Simulation summary

Within DFT-r2SCAN, ZnSe2O5 (space group Pbcn, orthorhombic) is found to have an E_above_hull of 0.0 meV atom⁻¹, a cohesion energy of 3.61 eV/atom and a ρ_calc of 4.69 g cm⁻³.
Within DFT-r2SCAN, K2CuPdF6 (space group I4/mmm) is found to have an E_above_hull of 7 meV atom⁻¹, a cohesion energy of 3.74 eV/atom and a ρ_calc of 4.21 g cm⁻³.
BiLaBa2O6 (space group Pn-3, cubic) was studied in DFT-r2SCAN, where its E_above_hull equals 13 meV atom⁻¹, its cohesion energy equals 5.32 eV/atom, its ρ_calc equals 6.96 g cm⁻³ and its formation energy per atom including spin-orbit coupling equals -2.540 eV/atom.
Within r2SCAN+rVV10, C6H4Cl2O2 (space group P21/c, monoclinic) is found to have an E_above_hull of 238 meV atom⁻¹, a cohesion energy of 4.91 eV/atom and a ρ_calc of 1.83 g cm⁻³.
La2Th5O13 (space group R3m) was studied in DFT-r2SCAN, where its E_above_hull equals 33 meV atom⁻¹, its cohesion energy equals 7.76 eV/atom, its ρ_calc equals 8.76 g cm⁻³ and its formation energy per atom including spin-orbit coupling equals -4.032 eV/atom.
Within DFT-r2SCAN, TiCoCuSn (space group F-43m) is found to have an E_above_hull of 85 meV atom⁻¹, a cohesion energy of 4.34 eV/atom, a ρ_calc of 8.41 g cm⁻³ and a formation energy per atom including spin-orbit coupling of -0.193 eV/atom.
Within DFT-r2SCAN, FeLa4OS6 (space group Cm, monoclinic) is found to have an E_above_hull of 26 meV atom⁻¹, a cohesion energy of 5.78 eV/atom and a ρ_calc of 4.98 g cm⁻³.
FeAcO3 (space group Imma, orthorhombic) was studied in r2SCAN+U, where its E_above_hull equals 0.0 meV atom⁻¹, its ρ_calc equals 8.65 g cm⁻³ and its formation energy per atom including spin-orbit coupling equals -2.846 eV/atom.
Within DFT-r2SCAN, TcAgSr2O6 (space group P21/c, monoclinic) is found to have an E_above_hull of 17 meV atom⁻¹, a cohesion energy of 5.01 eV/atom and a ρ_calc of 5.76 g cm⁻³.
Within r2SCAN+rVV10, LiTlZrBr6 (space group P-31c) is found to have an E_above_hull of 41 meV atom⁻¹, a cohesion energy of 3.57 eV/atom, a ρ_calc of 4.50 g cm⁻³ and a formation energy per atom including spin-orbit coupling of -1.456 eV/atom.
Within DFT-r2SCAN, Al4CaS7 (space group Pmn21, orthorhombic) is found to have an E_above_hull of 53 meV atom⁻¹, a cohesion energy of 4.52 eV/atom and a ρ_calc of 2.15 g cm⁻³.
Within r2SCAN+rVV10, TlSbP2S6 (space group P21, monoclinic) is found to have an E_above_hull of 0.0 meV atom⁻¹, a cohesion energy of 3.46 eV/atom, a ρ_calc of 3.98 g cm⁻³ and a formation energy per atom including spin-orbit coupling of -0.368 eV/atom.
Fr5HCl4 (space group Immm) was studied in r2SCAN+rVV10, where its E_above_hull equals 45 meV atom⁻¹, its ρ_calc equals 4.95 g cm⁻³ and its formation energy per atom including spin-orbit coupling equals -1.815 eV/atom.
SrMgSn(PO4)2 (space group P-1) was studied in DFT-r2SCAN, where its E_above_hull equals 46 meV atom⁻¹, its cohesion energy equals 5.42 eV/atom, its ρ_calc equals 3.67 g cm⁻³ and its formation energy per atom including spin-orbit coupling equals -2.626 eV/atom.
Within r2SCAN+rVV10, HgNbBr6 (space group C2/m) is found to have an E_above_hull of 56 meV atom⁻¹, a cohesion energy of 2.87 eV/atom, a ρ_calc of 5.21 g cm⁻³ and a formation energy per atom including spin-orbit coupling of -0.817 eV/atom.
Within DFT-r2SCAN, Ba2AlSbO6 (space group Fm-3m) is found to have an E_above_hull of 14 meV atom⁻¹, a cohesion energy of 5.43 eV/atom, a ρ_calc of 6.81 g cm⁻³ and a formation energy per atom including spin-orbit coupling of -2.700 eV/atom.
Within DFT-r2SCAN, TbHo3S6 (space group P21/m) (remark: 4f levels left out) is found to have an E_above_hull of 3 meV atom⁻¹ and a ρ_calc of 6.14 g cm⁻³.
VMg2CaF8 (space group Cmmm, orthorhombic) was studied in r2SCAN+U, where its E_above_hull equals 43 meV atom⁻¹ and its ρ_calc equals 3.24 g cm⁻³.
PuCdLi2Cl8 (space group P2/m, monoclinic) was studied in r2SCAN+U, where its E_above_hull equals 32 meV atom⁻¹ and its ρ_calc equals 3.65 g cm⁻³.
Within DFT-r2SCAN, UPa2NaO8 (space group F222, orthorhombic) is found to have an E_above_hull of 9 meV atom⁻¹, a cohesion energy of 7.09 eV/atom, a ρ_calc of 9.20 g cm⁻³ and a formation energy per atom including spin-orbit coupling of -3.611 eV/atom.
C14H15N3O (space group P21, monoclinic) was studied in r2SCAN+rVV10, where its E_above_hull equals 157 meV atom⁻¹, its cohesion energy equals 4.97 eV/atom and its ρ_calc equals 1.38 g cm⁻³.
NiCs6Si2S8 (space group P-1, triclinic) was studied in r2SCAN+rVV10, where its E_above_hull equals 4 meV atom⁻¹, its cohesion energy equals 3.87 eV/atom and its ρ_calc equals 3.49 g cm⁻³.
Sr4P2O (space group Cmce, orthorhombic) was studied in r2SCAN+rVV10, where its E_above_hull equals 0.0 meV atom⁻¹, its cohesion energy equals 4.34 eV/atom and its ρ_calc equals 3.89 g cm⁻³.
CaCs2F4 (space group I4/mmm, tetragonal) was studied in DFT-r2SCAN, where its E_above_hull equals 0.0 meV atom⁻¹, its cohesion energy equals 4.49 eV/atom and its ρ_calc equals 4.23 g cm⁻³.